According to MACE-MPA-0+D3(BJ) (machine-learned potential), GeSSe (P3m1, #156) has a unit cell volume (6 atoms) of 122.3 Å³.
At the optB86b-vdW level, θ-Al$_{13}$Fe$_{4}$ shows a cell volume (102 atoms) of 1450 Å³.
According to PET-OMat-S (machine-learned potential), HgSe$_{2}$Zn (R3m, #160) has a unit cell volume (hexagonal axes, 12 atoms) of 325.0 Å³.
According to r2SCAN meta-GGA, AlPd$_{2}$Sr$_{2}$ (C2/c, #15) has a unit-cell volume (20 atoms) of 488.2 Å³ and a volume per atom of 24.41 Å³.
At the r2SCAN+U level, MnO$_{3}$Zr (P6$_{3}$cm, #185) shows a unit cell volume of 366.6 Å³ and a number of atoms in the cell of 30.
At the optPBE-vdW level, Cd$_{3}$S$_{6}$SeZn$_{4}$ (R3m, #160) shows a volume of the unit cell (hexagonal axes) of 982.6 Å³ and a number of formula units Z of 3.
According to r2SCAN meta-GGA, Zr3NbN4 (I4/mmm) has a volume of the conventional unit cell of 187.4 Å³ and a number of atoms in the cell of 16.
At the r2SCAN meta-GGA level, IrPt$_{15}$Se$_{16}$ (Fmmm, #69) shows a volume of the unit cell of 2767 Å³ and a number of atoms in the cell of 128.
According to PBE+U, CaNi$_{3}$O$_{12}$Ti$_{4}$ (Im-3, #204) has a volume of the conventional unit cell of 418.8 Å³, a number of atoms in the cell of 40 and a volume per atom of 10.47 Å³.
According to r2SCAN meta-GGA, Cr$_{3}$Cu$_{2}$S$_{8}$Ti (R-3m, #166) has a unit-cell volume (hexagonal axes) of 724.9 Å³, a number of atoms in the cell of 42 and a volume per atom of 17.26 Å³.
According to r2SCAN meta-GGA, PtRh$_{3}$ (Pmm2, #25) has a unit cell volume of 56.70 Å³ and a number of formula units Z of 1.
According to r2SCAN meta-GGA, NaTaWSi4O14 (Pc) has a cell volume V of 589.7 Å³ and a number of atoms in the cell of 42.
According to MACE-MPA-0 (machine-learned potential), Ba$_{2}$O$_{6}$SZn (Fm-3m, #225) has a cell volume V of 500.7 Å³ and a number of formula units Z of 4.
At the TM level, HfNi$_{2}$Si$_{2}$ (I4/mmm, #139) shows a cell volume V of 131.8 Å³ and a number of formula units Z of 2.
At the HSE06+D3 level, I$_{2}$SeSr$_{2}$ (C2/m, #12) shows a cell volume (Z = 2) of 395.1 Å³ and a volume per atom of 39.51 Å³.
At the DFT (PBE) level, YAuAs2 (P4/nmm) shows a cell volume V of 164.6 Å³ and a number of atoms in the cell of 8.
According to HISS, Li$_{3}$S$_{3}$Sc$_{2}$Te$_{3}$Y (P31m, #157) has a conventional cell volume (12 atoms) of 295.7 Å³.
At the r2SCAN meta-GGA level, Sn2CGe (P-4m2) shows a unit cell volume of 87.50 Å³ and a number of formula units Z of 1.
At the PET-OMat-S (machine-learned potential) level, CsGe$_{2}$KP$_{2}$ (P3m1, #156) shows a unit cell volume of 167.0 Å³ and a number of formula units Z of 1.
At the r2SCAN meta-GGA level, Br$_{2}$LiNa (Pmn2$_{1}$, #31) shows a unit cell volume (8 atoms) of 225.0 Å³.
At the AM05 level, AgAu$_{3}$Ca$_{8}$ (P422, #89) shows a volume of the conventional unit cell (Z = 1) of 348.0 Å³.
At the r2SCAN meta-GGA level, CuF$_{6}$Fr$_{2}$Tl (Fm-3m, #225) shows a volume of the unit cell of 762.0 Å³, a number of atoms in the cell of 40 and a volume per atom of 19.05 Å³.
At the DFT-LDA level, InGa2AlP4 (Cm) shows a unit cell volume (16 atoms) of 336.2 Å³ and a volume per atom of 21.01 Å³.
At the DFT (PBEsol) level, Mn4Al3Si5 (P4mm) shows a volume of the conventional unit cell of 141.1 Å³ and a number of atoms in the cell of 12.